* PdCo3Fe (P2_1/m): HSE total magnetic moment per atom 1.90 Bohr magnetons per atom